| formula | symmetry | system | method | remark | mean electron effective mass [m_e] | expt. |
|---|---|---|---|---|---|---|
| triclinic Co2Ti3VP6O24 | P1 | - | r²SCAN+U | - | 23.00 | - |
| tetragonal ordered Sr0.5Ca0.5NbNO2 | I4mm | - | r2SCAN | doubtful | 0.65 | - |
| tetragonal HgKRbO2 | I4mm | - | r2SCAN | - | 1.10 | - |
| LaCe2I6 | P-1 | - | r²SCAN+rVV10 | - | 40.00 | - |
| orthorhombic In2O3 | Cmc21 | (001) plane strained biaxially by -3% | PBEsol | - | 0.29 | unstrained In2O3 (Ia-3): electron mass = 0.3 m_e (density-of-states) |
| orthorhombic SnZnCdO4 | Pmma | uniaxial ε_[001] = -3%, ε⊥ = 0 | r2SCAN | - | 0.21 | - |
| triclinic SnZnCu2SeS3 | P1 | - | r2SCAN | - | 0.12 | - |
| orthorhombic Sr2GeO4 | Fddd | -0.8% axial strain in the [100] direction | r2SCAN | - | 0.41 | - |
| cubic double perovskite Sr2CdWO6 | Fm-3m | - | r2SCAN | - | 2.30 | - |
| rhombohedral Ce2SiCl2 | R-3m | - | r²SCAN+rVV10 | - | 0.52 | - |
| rhombohedral MnMgCs2F6 | R3m | - | r²SCAN+U | - | 0.53 | - |
| monoclinic LaSeS | Cm | - | r2SCAN | - | 0.59 | - |